r²SCAN predicts that glassy Fe51Co35Ta14 (remark: a learned potential made the glass; some cells are partly ordered; this method failed its lab check) has a vibrational thermal conductivity at 300 K of 0.71 W/(m K).
r²SCAN predicts that glassy Fe65Hf20Co9Si6 (remark: a learned potential made the glass; this method failed its lab check) has a vibrational thermal conductivity at 300 K of 0.56 W/(m K).